Calculated properties

Q: What does AMSET without the carriers' screening of phonons (r2SCAN's bands fitted to HSE06's, with spin-orbit coupling) give for monoclinic GaAl$_{2}$N$_{3}$ [Cm]?
A: The relative contribution of polar optical phonons to hole scattering in the pure crystal at 600 K is 83 %, the thermoelectric power factor (PF) anisotropy ratio, best/worst axis, with hole doping optimized for the best axis (AMSET, T = 600 K) is 1.8, the AMSET best-axis power factor S²σ at optimal hole doping at 600 K is 12.9 μW/(cm K²), the σ (p = 10¹⁹ cm⁻³, 600 K, AMSET) is 8 S/cm and the hole mobility at p = 10¹⁹ cm⁻³ and 600 K (AMSET) is 5 cm² V⁻¹ s⁻¹.